Calculated properties

According to r2SCAN meta-GGA, Mg4PdSn2 (Cmmm) has an interband part of Im ε(ω) at a photon energy of 0.5 eV of 60, an interband part of Im ε(ω) at a photon energy of 0.75 eV of 63, an interband part of Im ε(ω) at a photon energy of 1 eV of 32, an interband part of Im ε(ω) at a photon energy of 1.25 eV of 18, an interband part of Im ε(ω) at a photon energy of 1.5 eV of 14 and an interband part of Im ε(ω) at a photon energy of 2 eV of 16.
At the r2SCAN meta-GGA level, tetragonal ordered Zr<sub>2</sub>Ge<sub>0.5</sub>Si<sub>0.5</sub> (No. 97) shows a density of 6.535 g/cc, a ⟨d<sub>NN</sub>⟩ of 2.788 Å, a lattice parameter along the a axis of 6.648 Å, a lattice parameter c of 5.354 Å and an average distance from Zr to its 15 nearest neighbors of 3.232 Å.
At the r2SCAN with HSE06 band edges level, Y<sub>Sr</sub> in monoclinic SrYF<sub>5</sub> (No. 15) shows a number of unpaired electrons (q = +1) of 0.00, a number of unpaired electrons (q = 0) of 1, a number of unpaired electrons (q = -1) of 0.00 and a number of unpaired electrons (q = -2) of 1.
According to GGA-PBEsol, tetragonal LiBa<sub>4</sub>AgC<sub>2</sub>O<sub>10</sub> (No. 121) has an E<sub>f</sub> of -2.15 eV per atom.
According to r2SCAN meta-GGA, tetragonal NbIrAl<sub>2</sub> (No. 123) has a bare intraband plasma frequency ħω_p of 5.04 eV, a minimum Drude plasma frequency over polarization directions of 4.99 eV, a lowest plasmon energy of 20.62 eV, a solar absorptance α<sub>s</sub> (opaque) of 43 %, a daylight transmittance of a 10 nm film of 24 % and a spectral width of the hyperbolic regime of 0.00 eV.
According to r2SCAN meta-GGA, monoclinic SrCaLaBiO<sub>6</sub> (No. 7) (remark: signs depend on the cell's orientation) has a piezoelectric coefficient d<sub>31</sub> of 0.4 pC/N, a piezoelectric coefficient d<sub>32</sub> of -1.3 pC/N, a piezoelectric coefficient d<sub>33</sub> of -0.2 pC/N and a piezoelectric coefficient d<sub>35</sub> of 3.3 pC/N.
At the r2SCAN meta-GGA level, tetragonal K<sub>2</sub>LiSbO<sub>4</sub> (No. 82) shows an electron band mass of 0.55 mₑ.
According to r2SCAN meta-GGA, monoclinic La<sub>7</sub>Sn<sub>3</sub> (No. 12) has an optical dielectric constant (real part, 633 nm) of -2.6 and an ε<sub>2</sub> at 633 nm of 21.
At the r2SCAN meta-GGA level, B2 ScIr (No. 221) shows a magnetic moment per atom of 0.00 μB/atom.
According to r2SCAN meta-GGA, trigonal Rb<sub>2</sub>Zr(AsO<sub>4</sub>)<sub>2</sub> (No. 147) has an electron band mass of 1.00 mₑ.
According to r2SCAN with HSE06 band edges, V<sub>Zn</sub> in tetragonal Ba<sub>2</sub>ZnN<sub>2</sub> (No. 139) has a number of unpaired electrons (q = +3) of 1, a number of unpaired electrons (q = +2) of 2 and a number of unpaired electrons (q = +1) of 1.
According to HSE06 hybrid DFT, trigonal Ir<sub>2</sub>CoPdSi<sub>2</sub> (No. 156) ((0001) in-plane biaxial strain of -2%) has a magnetic moment per atom of 0.33 μB/atom.
At the r2SCAN meta-GGA level, orthorhombic NiRhGe<sub>2</sub> (No. 31) shows a Ni 3d orbital occupancy per atom of 8.9, a DOS-weighted average of E − E<sub>F</sub> over occupied Ni 3d states of -2.24 eV, a Rh 4d orbital occupancy per atom of 8.4, a DOS-weighted average of E − E<sub>F</sub> over occupied Rh 4d states of -3.19 eV, a Ge 4s orbital occupancy per atom of 1.4 and a DOS-weighted average of E − E<sub>F</sub> over occupied Ge 4s states of -9.12 eV.
According to r2SCAN meta-GGA, monoclinic Sc<sub>4</sub>SiAsSe<sub>2</sub> (No. 10) has a C44 of 68.3 GPa, a C55 of 67.5 GPa, a C66 of 56.7 GPa, a C15 of -14.5 GPa, a C25 of 15.1 GPa and a C35 of 0.2 GPa.
At the r2SCAN meta-GGA level, tetragonal LuFe<sub>4</sub>Ge<sub>2</sub> (No. 136) shows a density of 8.70 g/cc.
According to r2SCAN meta-GGA, Sc8C4N (R-3m) has a CIE L* of 70, a CIELAB a* of -3, a b* of 8 and a C*<sub>ab</sub> of 9.